crystal & space group & functional & remark & result \\
\hline
MgMnGa$_4$Se$_8$ & P$\bar{4}$ & r2SCAN+rVV10 and HSE06 & signs depend on the cell's orientation & piezoelectric strain coefficient (d14) 2.9 pC/N; piezoelectric strain coefficient (d15) 0.3 pC/N; piezoelectric strain coefficient (d31) -0.8 pC/N; piezoelectric strain coefficient (d36) 6.2 pC/N \\
NiCoV$_4$O$_{12}$ & P1 & r2SCAN+U and HSE06 & signs depend on the cell's orientation & piezoelectric strain coefficient (d31) 0.1 pC/N; piezoelectric strain coefficient (d32) 0.0 pC/N; piezoelectric strain coefficient (d33) -0.1 pC/N; piezoelectric strain coefficient (d34) -0.1 pC/N; piezoelectric strain coefficient (d35) 0.4 pC/N; piezoelectric strain coefficient (d36) 0.0 pC/N \\
BiInSe$_3$ & R3m & r2SCAN+rVV10 and r2SCAN & signs depend on the cell's orientation & piezoelectric strain coefficient (d15) -103 pC/N; piezoelectric strain coefficient (d22) -52.9 pC/N; piezoelectric strain coefficient (d31) -1.9 pC/N; piezoelectric strain coefficient (d33) -6.6 pC/N \\
BiAs2S4 & P1 & r2SCAN+rVV10 and r2SCAN & signs depend on the cell's orientation & piezoelectric strain coefficient (d21) 10.2 pC/N; piezoelectric strain coefficient (d22) -29.7 pC/N; piezoelectric strain coefficient (d23) 7.1 pC/N; piezoelectric strain coefficient (d24) -38.5 pC/N; piezoelectric strain coefficient (d25) -8.7 pC/N; piezoelectric strain coefficient (d26) 11.9 pC/N \\